Simulation summary

VRuP (vanadium ruthenium phosphide) in P-62m, #189 was studied in DFT-r2SCAN, where its Drude plasma energy ħΩ_p equals 2.13 eV, its r.m.s. Fermi speed equals 1.91 ×10⁵ m/s, its figure of merit ρ0λ equals 24.8 ×10⁻¹⁶ Ω m², its ωp,min equals 1.56 eV, its maximum Drude plasma frequency equals 2.95 eV and its resistivity × MFP along the best axis equals 16.0 ×10⁻¹⁶ Ω m².
Ba4Rh3NbO12 (barium rhodium niobium oxide) in R-3m, #166 was studied in DFT-r2SCAN, where its Drude plasma energy ħΩ_p equals 0.25 eV, its r.m.s. Fermi speed equals 0.87 ×10⁵ m/s, its figure of merit ρ0λ equals 753 ×10⁻¹⁶ Ω m², its ωp,min equals 0.20 eV, its maximum Drude plasma frequency equals 0.32 eV and its resistivity × MFP along the best axis equals 529 ×10⁻¹⁶ Ω m².